DFT results

With DFT-r2SCAN, we obtain for tetragonal As1 Cr1 Pd5 [P4/mmm] an average volume per atom of 15.6 Å³ per atom.
Calculations on monoclinic As2 Se3 V3 [P2₁/m] with HSE06+D3 yield an average volume per atom of 18.5 Å³ per atom.
With DFT-r2SCAN, we obtain for hexagonal B1 Co3 La1 Si1 [P6/mmm] an average volume per atom of 12.7 Å³ per atom.
Calculations on cubic Fe7 Ge6 Zr4 [Im3̄m] with MACE-MPA-0 (machine-learned potential) yield an average volume per atom of 14.8 Å³ per atom.
With DFT-HSE06, we obtain for tetragonal Cu1 Fr1 Li1 Po2 [I4̄m2] an average volume per atom of 32.9 Å³ per atom.
Calculations on orthorhombic B2 C6 Ca1 [Fmm2] with DFT-r2SCAN yield an average volume per atom of 11.4 Å³ per atom.
With DFT-r2SCAN, we obtain for cubic Cu1 Mo1 Ti1 Zr1 [F4̄3m] an average volume per atom of 16.4 Å³ per atom.
With SOGGA, we obtain for tetragonal ordered Ca₃Mg₀.₅Cd₁.₅Al [I4mm] an average volume per atom of 26.4 Å³ per atom.
Calculations on rhombohedral Lu6 O12 Te1 [R3̄] with DFT-PBEsol yield an average volume per atom of 12.8 Å³ per atom.
Calculations on Zn2NiAsO6 [C2/c] with r2SCAN+U yield an average volume per atom of 10.3 Å³ per atom.
Calculations on orthorhombic Ag1 Au5 Ca2 Ga4 [Immm] with r2SCAN+SOC yield an average volume per atom of 19.3 Å³ per atom.
Calculations on tetragonal Cd1 Pb4 S3 Se2 [I4mm] with DFT-r2SCAN yield an average volume per atom of 26.7 Å³ per atom.
Calculations on Na4Ga3Si3O12Br [P-43n] with DFT-r2SCAN yield an average volume per atom of 15.8 Å³ per atom.
Calculations on monoclinic As4 Hf3 Ni1 Pd3 [Pm] with DFT-r2SCAN yield an average volume per atom of 17.5 Å³ per atom.
With DFT-r2SCAN, we obtain for monoclinic Ca2 I1 O6 Os1 [C2/m] an average volume per atom of 14.8 Å³ per atom.
Calculations on BaSbSe3 [P21/c] with r2SCAN+rVV10 yield an average volume per atom of 30.3 Å³ per atom.